| Formula | Theory | E − E_initial [eV] |
|---|---|---|
| Si(001) slab with 1 added Cl and 2 added H (model 63156a) | PBEsol | -1.08 |
| HfO2: monoclinic HfO2 with 1 Ag, 1 C, 1 O and 1 H added, in charge state +2, structure 6d0364 | PBEsol | 0.44 |
| ZrO2: monoclinic ZrO2 with 1 N and 3 H added, and 2 O removed, in charge state +2, structure af73f7 | PBEsol | -4.35 |
| TiN: the TiN(001) surface with 1 Cl, 1 O and 1 Ti added, structure e02017 | DFT-r2SCAN | -1.43 |
| GaN: GaN with 2 N added, in charge state +1, structure 8ef8e0 | DFT-r2SCAN | -0.84 |
| SiC: 4H-SiC with 2 Al and 1 C added, and 3 Si removed, in charge state −2, structure baed90 | PBEsol | -0.05 |
| In2O3: In2O3 with 1 N and 2 H added, in charge state −1, structure 8e8e2e | DFT-r2SCAN | -3.09 |
| GaAs: GaAs with 1 As, 1 Zn and 1 H added, and 2 Ga removed, in charge state −2, structure 88d531 | PBEsol | -0.51 |
| SiO2: α-quartz with 3 C and 1 H added, and 3 Si removed, in charge state +1, structure f3069e | DFT-r2SCAN | -0.36 |